Simulation summary

Compound  Space group  Case  Theory  Remark  Result  measured
U2Mo  Fmmm  -  r²SCAN  -  density 16.8 g/cm³  -
Ga$_3$AsSe$_3$  Cm, #8  holes  HSE06+SOC  -  Seebeck coefficient at 600 K (doping 1e+18 per cm³) 649 μV/K; Seebeck coefficient at 600 K (doping 1e+19 per cm³) 450 μV/K; Seebeck coefficient at 600 K (doping 1e+20 per cm³) 252 μV/K; Seebeck coefficient at 600 K (doping 1e+21 per cm³) 63 μV/K  -
Na$_2$TiTeO$_6$  R3, #146  biaxially strained by -0.8% in the (0001) plane  HSE06+BSE  -  binding energy of the lowest direct exciton 1.028 eV; energy of the lowest bright exciton 3.651 eV; refractive index at 589 nm with excitons 2.031  -
Ca$_4$Nb$_2$O$_9$  P2$_1$/c, #14  -  HSE06  -  computed least direct gap 5.07 eV; density 4.25 g/cm³; energy above competing phases -37 meV/atom  -
RbK(OH)Br  P2$_1$/m, #11  -  r2SCAN+rVV10  -  field gradient Vzz (H) 4.56 ×10²¹ V/m²; field gradient's asymmetry (H) 0.00; quadrupole coupling size (H) 0.315 MHz; highest NQR line (H) 0.237 MHz; field gradient Vzz (Br) -1.99 ×10²¹ V/m²; field gradient's asymmetry (Br) 0.26  -
Hf7WO16  P1  -  r²SCAN  -  shear modulus 119 GPa; Young's modulus 305 GPa  -
BeTe(100) surface  F$\bar{4}$3m, #216  a half-occupied layer of Be termination above Te, from the bulk band edges  HSE06  -  surface ionization energy 5.43 eV  -
PtAlF6  C2/m  on the lattice of PtInF6  r²SCAN  doubtful: the average over energy may be far from the value at the Fermi level itself, and can even change the other way  density of states within about 0.2 eV of the Fermi level 0.690 states/eV per atom  -
Ga$_4$SnS$_7$  Pc, #7  r²SCAN-relaxed geometry  B3LYP  -  computed least direct gap 3.79 eV  band gap 3.1 eV (monoclinic)
KBrCl2  R-3m  on the lattice of RbBrCl2  HISS  -  lowest optical phonon at the zone centre (negative if imaginary) 14.63 cm⁻¹  -
ScPtAu  I4mm, #107  -  HISS  -  density of states within about 0.2 eV of the Fermi level 0.399 states/eV per atom; mean Fermi velocity 6.232 10⁵ m/s  -
interface between Y$_3$Cu and a-ZrO$_2$  -  -  r²SCAN  a learned potential made the glass  work function of the parted electrode 3.139 eV  -